Computed values

With r²SCAN+U, we obtain for CrO6PoSb [P-31c, No. 163] a ΔE to next VB (same spin) of 0.00 eV.

Calculations on the Ta11V4(301) surface [P42/mnm, No. 136] with r²SCAN yield a vacuum work function of 3.91 eV.

Calculations on Sc on the K site in KO2Sc [R-3m, No. 166] with r²SCAN with HSE06 band edges yield a number of unpaired electrons in the +2 charge state of 0.00, a number of unpaired electrons in the +1 charge state of 1, a number of unpaired electrons in the 0 charge state of 2 and a number of unpaired electrons in the -1 charge state of 3.

With PBEsol, we obtain for F14NbSr2Ta [Pm, No. 6] (under biaxial strain of -0.75% in the (001) plane) a lowest q = 0 optical phonon frequency ν_opt (minus sign if imaginary) of 49.80 1/cm, an orientationally averaged electronic relative permittivity εr,∞ of 2.571 and a polarization-averaged long-wavelength refractive index of 1.603.

Calculations on IrSc2Si2 [C2/m, No. 12] with r²SCAN yield a dNN(Ir–Si) of 2.36 Å and a dNN(Sc–Si) of 2.73 Å.

With r²SCAN, we obtain for the F2MgMnO8P2V(001) surface [P-1, No. 2] (top layer O, then V) a vacuum work function of 6.38 eV.

With r²SCAN, we obtain for Fe3SiTi2 [P63/mmc, No. 194] an average volume per atom of 12.9 Å³ per atom.

Calculations on AlAsB3N3 [Cm, No. 8] with PBEsol yield a formation energy per atom of -0.63 eV per atom.